DFT results

When TiSi2(001) [Cmcm]/Re(10-10) is calculated with r²SCAN+rVV10, the W_sep is 4.54 J/m2, the shortest interatomic distance across the interface is 2.43 Å and the interfacial contact potential is -0.20 eV. We ran r²SCAN+rVV10 on PON (Cc) and found that its volume per atom is 12.2 Å³/atom. When the AuIn2(111)/monolayer PdS2 contact is calculated with r²SCAN+rVV10, the rigid work of separation is 0.540 J/m2, the vertical distance between the monolayer and the surface is 2.441 Å, the contact work function is 4.199 eV and the sheet-induced vacuum level shift is 0.302 eV. We ran r²SCAN+rVV10 with HSE06 band edges on interstitial H in Zn2Sn2As3P (C2) (in the growth that favours it most) and found that its formation energy (EF = Eg/2) is 1.50 eV. We ran r²SCAN+rVV10 on CaGaBi2 (P4/nmm) and found that its unscreened Drude plasma energy is 5.35 eV, its unscreened plasma energy (minimum over polarisation directions) is 1.82 eV, its position of the lowest plasmon resonance is 13.26 eV, its quasi-static Q_LSPR (−ε1/ε2) at 633 nm is 0.02, its solar absorptance αs (opaque) is 37 % and its light transmittance τv of a 10 nm layer is 14 %. When Sr4Pd4O11 (Pm) is calculated with r2SCAN meta-GGA, the first-order pressure coefficient of the electronic gap is 17.1 meV/GPa, the calculated slope of Eg versus the natural logarithm of volume is -2.29 eV, the calculated change in the smallest direct energy gap per unit volumetric strain is -1.52 eV and the hydrostatic bulk modulus is 134 GPa. When KScSe4 (P4/nbm) is calculated with r²SCAN+rVV10, the K 3p electron count per atom (filled states) is 6.0, the band center ε_3p − E_VBM of occupied K states is -14.50 eV, the Sc 3d electron count per atom (filled states) is 1.7, the Se 4p electron count per atom (filled states) is 4.5 and the band center ε_4p − E_VBM of occupied Se states is -3.58 eV. When CsKPuBr6 (Cc) is calculated with r²SCAN+U, the net magnetization is 0.44 μ_B/atom. We ran r2SCAN meta-GGA on GaAlNSb (P3m1) and found that its a-axis lattice constant is 3.691 Å, its lattice parameter c is 6.473 Å, its D_calc is 5.056 g/cc and its mean nearest-neighbour (NN) spacing is 2.118 Å. We ran r²SCAN+rVV10 on Tl2Te3 (C2/c) and found that its mean Tl Bader volume is 30.3 Å3 and its mean Te Bader volume is 35.4 Å3. When Se vacancy in Ag2PSe3 (P212121) (site 4a at 0.24 0.2 0.79) is calculated with r²SCAN with HSE06 band edges, the photoluminescence linewidth at 300 K for recombination of a valence-band hole with the defect in charge state -2 is 0.32 eV. We ran a dielectric-dependent hybrid with spin–orbit coupling on the β-Al0.75In0.25GaO3–β-AlGaO3 heterointerface, pseudomorphic on β-Ga2O3(−201) and found that its barrier height for electrons going from the first layer to the second layer is 0.289 eV, its calculated band gap Eg of the first layer is 5.527 eV and its calculated band gap Eg of the second layer is 6.054 eV. We ran r2SCAN meta-GGA on Ca4Pt3Cu (Pmm2) and found that its volume per atom is 23.0 Å³/atom. We ran HSE06 hybrid DFT on Ag2CdSiSe4 (I-42m) and found that its E_form is -0.47 eV per atom. We ran r2SCAN meta-GGA on YBiSiO5 (Pbca) and found that its Vzz(Y) is -4.07 ×10²¹ V/m², its (Vxx − Vyy)/Vzz at the Y site is 0.31, its Vzz(Bi) is -52.8 ×10²¹ V/m², its (Vxx − Vyy)/Vzz at the Bi site is 0.21, its unsigned quadrupole coupling constant (QCC) of Bi is 538 MHz and its maximum bismuth nuclear quadrupole resonance (NQR) frequency is 89.4 MHz. When Mg4Ag5In (P4/mmm) is calculated with r2SCAN meta-GGA, the net magnetization is 0.00 μ_B/atom. We ran r2SCAN meta-GGA on NiAu6Zn12 (R-3m) and found that its mean Ni Bader volume is 11.3 Å3, its mean Au Bader volume is 21.2 Å3 and its mean Zn Bader volume is 13.4 Å3. We ran r²SCAN with independent particles and HSE06's gap, at long wavelengths on scheelite-type CaMoO4 and found that its Δn(ω→0) in the IPA is 0.058 and its static refractive index in the independent-particle approximation is 2.03. Experiment gives CaMoO4 (I41/a) a size of the birefringence of 0.011 (powellite, at 589 nm) and a refractive index of 1.974 (powellite, tetragonal, at 589 nm). We ran r²SCAN+rVV10 on Na4Sc3VTe8 (R-3m) and found that its E_form is -1.24 eV per atom. When Y8Pt8O27 (Pmm2) is calculated with r2SCAN meta-GGA, the calculated band-gap energy is 0.73 eV. We ran r2SCAN meta-GGA on Ti5Mo3 (Pmm2) and found that its Ti 3d electron count per atom (filled states) is 2.9, its DOS-weighted average of E − EF over occupied Ti 3d states is -1.29 eV, its Mo 4d electron count per atom (filled states) is 5.5 and its DOS-weighted average of E − EF over occupied Mo 4d states is -2.06 eV. We ran r2SCAN meta-GGA on Y6Al2Sb (Immm) and found that its calculated band-gap energy is 0.00 eV. We ran DFT (PBEsol) on Sr6SiGeO2 (Imm2) (at 2 GPa) and found that its volume per atom is 24.0 Å³/atom. We ran r²SCAN+U+rVV10 on MgNi3F8 (R-3m) and found that its paramagnetic Curie temperature θp is 6.5 K. When HgO2 (C2/m) is calculated with r²SCAN+rVV10, the root-mean-square displacement of Hg along one axis at 298 K is 0.135 Å and the root-mean-square displacement of O along one axis at 298 K is 0.153 Å. We ran HSE06 hybrid DFT on Fe2OF3 (Imma) and found that its maximum absolute local magnetic moment on Fe (atomic-sphere integration) is 4.00 Bohr magnetons and its maximum absolute local magnetic moment on O (atomic-sphere integration) is 0.21 Bohr magnetons. We ran r2SCAN meta-GGA on Hg3In3As2PSe3 (Cm) and found that its D_calc is 6.634 g/cc, its mean nearest-neighbour (NN) spacing is 2.570 Å, its a-axis lattice constant is 7.455 Å, its lattice parameter b is 12.91 Å, its lattice parameter c is 7.516 Å and its conventional unit-cell parameter β is 109.3 °. When AgCuCdSiSe4 (I-4) (at 300 K) is calculated with r2SCAN meta-GGA, the median phonon mean free path for heat conduction is 43 nm, the median heat-carrier speed is 1.7 km/s and the median phonon scattering time for heat-carrying modes is 24 ps. We ran r2SCAN meta-GGA on defect chalcopyrite CdGa2S4 and found that its D_calc is 3.946 g/cc, its mean nearest-neighbour (NN) spacing is 2.322 Å, its a-axis lattice constant is 5.600 Å and its mean bond length between the Cd site and its 4 nearest neighbours is 2.544 Å. Experimentally, it has a density of 4.03 g/cm³ (defect chalcopyrite) and a = 5.577, c = 10.08 Å (defect chalcopyrite, 298 K). When BaSbTe3 (P2_12_12_1) is calculated with r²SCAN+rVV10, the calculated band-gap energy is 0.48 eV. When L10 CrPt (P4/mmm) is calculated with PBEsol+DMFT at 600 K with a fixed double counting, the magnetic-ion character at the poorer band edge in DMFT, set to 0 if gapless or if a wide band determines the gap is 0.00 %. When CH4N2O (Pnma) (at 6 GPa) is calculated with rVV10, the volume per atom is 6.6 Å³/atom.